formula  space group  functional  result
SiH3I  Cmc21  r2SCAN+D4  cell volume 405.2 Å³; number of atoms in the cell 20
Cu2ZrSe2S  C2/m  DFT-r2SCAN  cell volume 493.0 Å³; number of formula units Z 4; volume per atom 20.54 Å³
L12 Pt3Sn  Pm-3m  DFT (LDA)  cell volume (Z = 1) 63.04 Å³
BaZrN2  I-42d  PET-MAD-S 1.6 (machine-learned potential)  cell volume 309.5 Å³; number of formula units Z 4